Calculated properties

Within CHGNet 0.3.0 (machine-learned potential), Mn6O [P-31m, No. 162] (remark: doubtful: it relaxed to a cell whose proportions differ from the given one's by over 8%) is found to have a unit cell volume of 71.99 Å³, a number of atoms in the cell of 7 and a volume per atom of 10.28 Å³.
Ag4Sn [I4/m, No. 87] was studied in PBEsol, where its unit cell volume (Z = 2) equals 178.2 Å³ and its volume per atom equals 17.82 Å³.